First-principles data

* cesium lithium selenide (CsLiSe) (space group P-6m2), lattice fixed to that of CsLiS: DFT-HSE06 computed E_gap 3.10 eV
* copper gold aluminum sulfide (CuAuAl2S4) (space group I-42m): DFT-r2SCAN mean phonon frequency ⟨ω⟩ for Cu atoms 111 cm⁻¹, mean phonon frequency ⟨ω⟩ for Au atoms 31 cm⁻¹, mean phonon frequency ⟨ω⟩ for Al atoms 314 cm⁻¹, mean phonon frequency ⟨ω⟩ for S atoms 274 cm⁻¹
* amorphous aluminum silicon oxynitride (Al0.6Si0.4O1.016N0.456): r2SCAN+rVV10 (remark: a learned potential made the glass) mass density 3.01 g/cm³
* intermetallic CsNaPdBi2 (space group Cmcm): r2SCAN+rVV10 n-type DOS effective mass 0.96 m_0, N_C (300 K) 2.4e+19 per cm³, energy of the next conduction band above the lowest one 0.12 eV, hole effective mass m_h* 0.74 m_0, DOS effective mass m*_DOS (holes) 2.2 m_0, effective valence band density of states (300 K) 8.4e+19 per cm³
* RbCaPO4 (space group P21/m): DFT-r2SCAN energy separation between the two highest valence bands 0.00 eV
* ordered Sn0.25Si0.25Ge0.5 (space group P3m1): DFT-r2SCAN lowest zone-centre optic mode frequency (negative when imaginary) 36.26 cm⁻¹
* tantalum oxide (Ta2O5) (space group Cmmm), +5.4% [100]/[010] shear strain: DFT-r2SCAN lowest zone-centre optic mode frequency (negative when imaginary) -27.19 cm⁻¹
* CrCs2Se2S (space group C2/c): r2SCAN+rVV10 spontaneous magnetization 0.12 T
* Mn2Ga3 (space group P4/m), (110) surface: DFT-r2SCAN γ_surf 1.16 J m⁻²
* r-BN, temp. 300 K: r2SCAN+rVV10 a-axis κ_ph within one 100 nm crystallite 160 W/m-K, b-axis lattice thermal conductivity of a single 100 nm grain 160 W/m-K, κ_L along c in a single 100 nm grain 3.8 W/m-K
* Ta6C3N (space group R3): DFT-r2SCAN Ta 5d PDOS at E_F (states/eV/Ta atom) 0.61, C 2p PDOS at E_F (states/eV/C atom) 0.16, N 2p PDOS at E_F (states/eV/N atom) 0.14
* copper nickel fluoride (Cu2NiF5) (space group Cmcm): r2SCAN+U (remark: without LO-TO splitting) ω_max(Γ) 499 cm⁻¹
* La10Au3As8O10 (space group I4/m): DFT-r2SCAN bare plasma frequency ω_pl 2.63 eV, root-mean-square Fermi velocity 10.1 ×10⁵ m/s, λ × ρ_0 72.2 ×10⁻¹⁶ Ω m², minimum plasma frequency 0.11 eV, maximum plasma frequency 3.22 eV, resistivity scaling figure of merit ρλ for the best axis 48.1 ×10⁻¹⁶ Ω m²
* intermetallic Sc4CoPt2 (space group R-3m): r2SCAN + spin-orbit coupling magnetocrystalline anisotropy energy per unit volume 1.24 MJ/m³, magnetocrystalline energy 1.0 meV per magnetic atom
* GaAl2As3 (space group Cc), interstitial As: r2SCAN with HSE06 band edges (remark: further charges may be stable) number of unpaired electrons per defect of charge +3 0.00, number of unpaired electrons per defect of charge +1 0.00, number of unpaired electrons per defect of charge 0 1, number of unpaired electrons per defect of charge -1 0.00
* strontium calcium zinc phosphide (SrCaZnP2) (space group Cmc2_1), temp. 600 K: DFT-r2SCAN ω at 50% κ_ph accumulation (100 nm grains) 62 cm⁻¹, ω at 90% κ_ph accumulation (100 nm grains) 148 cm⁻¹